First-principles data

r2SCAN+rVV10 predicts that orthorhombic RuOF<sub>2</sub> (space group Cmc2<sub>1</sub>) has a unit-cell volume of 187.2 Å³ and a number of atoms in the cell of 16.
r2SCAN meta-GGA gives La2ZrO5 (space group Pnma) a cell volume of 528.3 Å³ and a number of atoms in the cell of 32.
r2SCAN meta-GGA predicts that orthorhombic MgPt<sub>2</sub>In (space group Pmm2) has a conventional cell volume of 66.74 Å³ and a number of formula units Z of 1.
MACE-MPA-0 (machine-learned potential) gives monoclinic Zn<sub>3</sub>HgS<sub>2</sub>Se<sub>2</sub> (space group C2) a cell volume V of 375.2 Å³ and a number of atoms in the cell of 16.